DFT results

| Crystal | Space group | Case | Functional | Result | measured |
|---|---|---|---|---|---|
| NbI$_2$Br$_2$ | C2/m | - | DFT (r2SCAN) | density 4.80 g/cm³; energy above competing phases 41 meV/atom; cohesive energy 3.11 eV/atom | - |
| CsSrBi | Pnma | - | r2SCAN+rVV10 | density 5.25 g/cm³; energy above competing phases -44 meV/atom; cohesive energy 2.66 eV/atom | - |
| TiW$_4$ | R$\bar{3}$m | - | DFT-PBE | density 16.23 g/cm³; energy above competing phases -38 meV/atom; cohesive energy 7.87 eV/atom; states at Fermi level 0.42 per eV per atom | - |
| Y2Co2Ga | Immm | no spin | DFT (r2SCAN) | density 6.70 g/cm³; cohesive energy 4.37 eV/atom; states at Fermi level 0.897 per eV per atom | - |
| CaSi$_5$P$_5$F$_2$ | P$\bar{3}$m1 | - | r2SCAN+rVV10 | density 2.52 g/cm³; energy above competing phases 28 meV/atom; cohesive energy 4.62 eV/atom | - |
| Bi3O4I | C2/c | - | r2SCAN+D4 | density 8.17 g/cm³; energy above competing phases 15 meV/atom | - |
| Pt$_3$Cd$_2$Ge | R$\bar{3}$m | - | DFT (r2SCAN) | density 14.23 g/cm³; energy above competing phases 23 meV/atom; cohesive energy 4.25 eV/atom; states at Fermi level 0.26 per eV per atom | - |
| RaPa$_2$O$_6$ | P$\bar{3}$m1 | - | DFT (r2SCAN) | density 9.46 g/cm³; cohesive energy 7.17 eV/atom | - |
| KSrHg2 | P4/mmm | - | DFT (r2SCAN) | density 6.45 g/cm³; energy above competing phases 67 meV/atom; cohesive energy 1.25 eV/atom; states at Fermi level 0.93 per eV per atom | - |
| OsO2Cl | P4/mmm | - | DFT (r2SCAN) | density 6.28 g/cm³; energy above competing phases 106 meV/atom; cohesive energy 4.63 eV/atom; states at Fermi level 0.21 per eV per atom | - |
| ZrBe$_2$ | P6$_3$/mmc | - | DFT-PBEsol | density 4.54 g/cm³; states at Fermi level 0.26 per eV per atom | ZrBe2 (P6/mmm): density 4.429 g/cm³ (X-ray density) |
| Sc5Pb3C | P63/mcm | - | DFT-PBE | density 7.24 g/cm³; cohesive energy 4.67 eV/atom; states at Fermi level 0.68 per eV per atom | - |
| NiRh$_3$Be$_3$ | R$\bar{3}$ | - | DFT (r2SCAN) | density 8.80 g/cm³; energy above competing phases 38 meV/atom; cohesive energy 5.13 eV/atom; states at Fermi level 0.44 per eV per atom | - |
| CsPb$_2$Ta$_3$O$_{10}$ | Amm2 | - | DFT (r2SCAN) | density 8.53 g/cm³; energy above competing phases 12 meV/atom; cohesive energy 6.28 eV/atom | - |
| BaAg2SiS4 | I-42m | - | DFT (r2SCAN) | density 4.59 g/cm³; energy above competing phases -33 meV/atom; cohesive energy 4.09 eV/atom | - |
| LiMgIr | Pnma | - | DFT (r2SCAN) | density 8.50 g/cm³; cohesive energy 3.65 eV/atom; states at Fermi level 0.34 per eV per atom | - |